According to r2SCAN+rVV10, inverse perovskite Sc3InC has a unit cell volume (5 atoms) of 93.00 Å³. At the Tersoff (force field) level, beta-beryllia shows a unit cell volume of 63.47 Å³ and a number of atoms in the cell of 8. According to AM05, Ca2Co3Au (R-3m) has a unit cell volume (hexagonal axes, 18 atoms) of 291.3 Å³ and a volume per atom of 16.19 Å³. At the DFT-r2SCAN level, ScZr5N6 (C2/m) shows a unit cell volume of 286.3 Å³ and a number of formula units Z of 2. At the DFT-r2SCAN level, TiMoSi2 (Pmm2, no. 25) shows a unit cell volume (4 atoms) of 57.94 Å³. At the r2SCANh level, Ba2Cu2HfSe5 (C2/m) shows a unit cell volume of 502.8 Å³ and a number of atoms in the cell of 20. At the DFT-r2SCAN level, Au6SbAsO8 (P23, no. 195) shows a unit cell volume (Z = 1) of 235.0 Å³ and a volume per atom of 14.69 Å³. At the DFT-r2SCAN level, ZrNi4Ga2Al (R-3m, no. 166) shows a unit cell volume (hexagonal axes, Z = 3) of 316.3 Å³ and a volume per atom of 13.18 Å³. According to r2SCAN+D3(BJ)-ATM, RbScTeSe (P1, no. 1) has a unit cell volume of 365.1 Å³ and a number of atoms in the cell of 12. At the DFT-HSE06 level, Ag2In2GeSe6 (Cc, no. 9) shows a unit cell volume (44 atoms) of 1202 Å³. At the DFT-r2SCAN level, In3GaAs4 (R3m, no. 160) shows a unit cell volume (hexagonal axes) of 649.8 Å³, a number of formula units Z of 3 and a volume per atom of 27.07 Å³. According to PW91, BaMoAs2O8 (C2/m) has a unit cell volume of 374.8 Å³ and a number of atoms in the cell of 24.